At the r2SCAN level, cubic ordered CdTe₀.₈₇₅Se₀.₁₂₅ in F4̄3m shows an average total dielectric constant (electronic + ionic) of 10.5, a mean polar optical phonon energy of 21 meV and an average phonon energy of 13 meV.
At the r2SCAN level, orthorhombic TiCa₂O₄ in Pnma shows an average total dielectric constant (electronic + ionic) of 8.3, a mean polar optical phonon energy of 69 meV and an average phonon energy of 44 meV.
According to r2SCAN, orthorhombic-I hafnium oxide has an average total dielectric constant (electronic + ionic) of 20.1, a mean polar optical phonon energy of 79 meV and an average phonon energy of 46 meV. When HfO2 (phase not stated) is measured, the static permittivity is 25 (gate dielectric).
At the r2SCAN level, cubic Mg₆GeO₈ in Fm3̄m shows an average total dielectric constant (electronic + ionic) of 8.7, a mean polar optical phonon energy of 88 meV and an average phonon energy of 51 meV.